First-principles data

When TiFeCo3Au (R3m) is calculated with DFT-r2SCAN (remark: doubtful), the unit-cell volume (hexagonal axes) is 231.9 Å³ and the number of atoms in the cell is 18. When WMoCuAl5 (No. 123) is calculated with PW91, the unit-cell volume (Z = 1) is 118.5 Å³ and the volume per atom is 14.81 Å³. When Mg2B (No. 164) is calculated with DFT-r2SCAN, the unit-cell volume is 94.92 Å³ and the number of atoms in the cell is 6. We ran r2SCAN+rVV10 on Pb6Te3SeS2 (No. 47) and found that its unit-cell volume is 368.6 Å³, its number of formula units Z is 1 and its volume per atom is 30.72 Å³. When KAgO (No. 67) is calculated with DFT-r2SCAN, the unit-cell volume (12 atoms) is 239.4 Å³. We ran MACE-MPA-0 (machine-learned potential) on indium monobismuthide (InBi) (No. 194) (remark: doubtful: it relaxed to a cell whose proportions differ from the given one's by over 8%) and found that its unit-cell volume is 127.2 Å³, its number of formula units Z is 2 and its volume per atom is 31.79 Å³. When alpha-GeSe (Pnma) is calculated with optB86b-vdW, the unit-cell volume (8 atoms) is 185.8 Å³. When Y6NiI10 (No. 2) is calculated with r2SCAN+rVV10, the unit-cell volume (17 atoms) is 615.4 Å³. We ran DFT-r2SCAN on Ga4PAs3 (No. 121) and found that its unit-cell volume is 353.3 Å³, its number of formula units Z is 2 and its volume per atom is 22.08 Å³. When SiGe7 (No. 146) is calculated with MACE-MPA-0 (machine-learned potential), the unit-cell volume (hexagonal axes) is 508.7 Å³ and the number of atoms in the cell is 24. When rock-salt lanthanum monosulphide is calculated with DFT-PBE, the unit-cell volume (8 atoms) is 203.0 Å³ and the volume per atom is 25.37 Å³. We ran DFT-HSE06 on CaInBr3 (No. 63) and found that its unit-cell volume is 675.7 Å³ and its number of formula units Z is 4. We ran DFT-PBEsol on SnTeSe (No. 31) and found that its unit-cell volume is 180.1 Å³ and its number of atoms in the cell is 6. When SrMn2O3 (No. 71) is calculated with r2SCAN+U, the unit-cell volume (12 atoms) is 157.4 Å³. We ran r2SCAN+rVV10 on C10H17Cl4N3V (P-1) and found that its unit-cell volume (Z = 2) is 770.0 Å³. We ran DFT-r2SCAN on SrAl2Sb2O7 (No. 155) and found that its unit-cell volume (hexagonal axes, Z = 3) is 581.4 Å³. We ran DFT-r2SCAN on Y3Ir2In3 (No. 189) and found that its unit-cell volume is 183.1 Å³, its number of atoms in the cell is 8 and its volume per atom is 22.89 Å³. When columbium (Nb) (No. 225) is calculated with DFT-PBEsol, the unit-cell volume (4 atoms) is 72.29 Å³. We ran r2SCAN+D4 on Sr6AlGaO2 (No. 225) and found that its unit-cell volume (40 atoms) is 1080 Å³. We ran r2SCAN+rVV10 on TlPbSe2 (No. 12) and found that its unit-cell volume is 940.8 Å³ and its number of formula units Z is 8. We ran PBE+D3(BJ) on NbSeTe (No. 187) and found that its unit-cell volume (Z = 2) is 138.9 Å³. When K2ZrWO6 (No. 225) is calculated with DFT (LDA), the unit-cell volume (Z = 4) is 502.4 Å³. We ran PET-OMAD-S (machine-learned potential) on Cu2In (No. 160) and found that its unit-cell volume (hexagonal axes) is 136.7 Å³, its number of formula units Z is 3 and its volume per atom is 15.19 Å³. When SrCaIn2Al2Te5Se3 (No. 1) is calculated with DFT-HSE06, the unit-cell volume (14 atoms) is 451.8 Å³. When LiGdHg7Zn7Se8S8 (No. 8) is calculated with r2SCAN+rVV10, the unit-cell volume is 1548 Å³ and the number of formula units Z is 2. When DyInSe2 (R-3m) is calculated with DFT-PBEsol, the unit-cell volume (hexagonal axes, Z = 3) is 322.3 Å³. When Sb2OSe2 (No. 36) is calculated with DFT (LDA), the unit-cell volume is 448.0 Å³, the number of atoms in the cell is 20 and the volume per atom is 22.40 Å³. We ran DFT-r2SCAN on MnP-type iridium monosilicide (No. 62) and found that its unit-cell volume (8 atoms) is 113.0 Å³. When Ca2LaZn2 (No. 127) is calculated with DFT-r2SCAN, the unit-cell volume is 287.8 Å³ and the number of formula units Z is 2. When CaNi3Se4 (No. 51) is calculated with DFT-r2SCAN, the unit-cell volume is 1526 Å³ and the number of formula units Z is 10. When CuHg2GaSe3S (No. 1) is calculated with MACE-MPA-0 (machine-learned potential), the unit-cell volume is 204.6 Å³ and the number of formula units Z is 1. When HgBeTe2 (No. 122) is calculated with r2SCAN+rVV10, the unit-cell volume (16 atoms) is 443.0 Å³.